Computed values

Within DFT-HSE06, Nb2Co (I4/mmm) (remark: another spin order may be lower) is found to have a net magnetic moment of 1.60 μB per formula unit. Fe6Ga2C (P4/mmm) was studied in DFT-HSE06, where its net magnetic moment equals 16.45 μB per formula unit. CsCoS2 (Immm) was studied in r²SCAN+rVV10, where its magnetic moment equals 0.00 μB/formula unit. Within WC, CeCuOS (P4/nmm) is found to have a net magnetic moment of 0.97 μB per formula unit. Within DFT-r2SCAN, BaZr2CoNiBiSb2 (P3m1) is found to have a total spin moment of 0.00 μB per formula unit. Within DFT-r2SCAN, YMnRuSi2 (I-4m2) is found to have a net magnetic moment of 2.78 μB per formula unit. Ni3Co (P63/mmc) was studied in DFT-PBEsol, where its M_tot per f.u. equals 3.60 μB. LiNiAl2 (R-3m) was studied in DFT-r2SCAN, where its magnetic moment equals 0.00 μB per formula unit. Within rev-vdW-DF2, LiScO2 (lithium scandate) (I41/amd) is found to have a magnetic moment of 0.00 μB per formula unit. FeCl2F (Fddd) was studied in r²SCAN+U, where its total magnetic moment equals 0.00 μB/formula unit. Within PBE+U, CrF2 (P21/c) (remark: in its own antiferromagnetic order) is found to have a magnetic moment of 0.00 μB/formula unit. Fe4Co8GaSi3 (R-3m) was studied in DFT-r2SCAN, where its net moment equals 23.00 μB/formula unit. CuBr (cuprous bromide) (Fm-3m) was studied in DFT-HSE06, where its total spin moment per formula unit equals 0.00 μB. Within DFT-r2SCAN, LaNi3N (Pm-3m) is found to have a magnetic moment per formula unit of 0.00 μB. Within DFT-r2SCAN, Nb17V16Ge15 (Cm) is found to have a total magnetic moment of 0.19 μB/formula unit. TiFeP (Pnma) was studied in DFT-r2SCAN, where its total magnetic moment equals 0.00 μB/formula unit. Within DFT-r2SCAN, Ni5Ir2Al5GeSi2 (R3m) is found to have a magnetic moment per formula unit of 0.00 μB. Within r²SCAN+D4, GaNbOCl5 (P-1) is found to have a net magnetic moment of 0.00 μB per formula unit. Au2S (aurous sulfide) (Pn-3m) was studied in HSE06+D3, where its total spin moment equals 0.00 μB/formula unit. Within DFT-r2SCAN, Co5Cu7 (Cmmm) (remark: another spin order may be lower) is found to have a net magnetic moment of 9.22 μB per formula unit. Within DFT-PBE, Li2MgTiO4 (P4/nmm) is found to have a total magnetic moment of 0.00 μB/formula unit. Within r²SCAN+rVV10, InGaS (P-3m1) is found to have a net moment per formula unit of 0.00 μB. Ti4W8Au3 (I4/mmm) was studied in DFT-r2SCAN, where its net magnetic moment equals 0.00 μB/formula unit. Rb5PuO6 (C2/m) was studied in DFT-r2SCAN, where its magnetic moment equals 1.00 μB/formula unit. Within DFT-r2SCAN, HfNb2H4 (I41/a) is found to have a total magnetic moment per formula unit of 0.00 μB. Within r²SCAN+U, Mn3Ti3O8 (P2/c) is found to have a magnetic moment of 3.00 μB per formula unit. Within DFT-r2SCAN, H2SiO2 (P4332) is found to have a magnetic moment of 0.00 μB/formula unit. MoTiS2Te2 (P-6m2) was studied in rev-vdW-DF2, where its net moment per formula unit equals 0.21 μB. Within r²SCAN+rVV10, MgV2Ru3 (P-3m1) is found to have a M_tot per f.u. of 0.00 μB. Within DFT-r2SCAN, Sr3Mo4O12 (Im-3m) is found to have a total spin moment of 0.06 μB per formula unit. Tb2Tc3Ga (P63/mmc) was studied in DFT-r2SCAN (remark: 4f moments left out), where its total spin moment per formula unit equals 0.00 μB. Within DFT-r2SCAN, AgHg2GaS4 (P42/n) is found to have a magnetic moment per formula unit of 0.00 μB.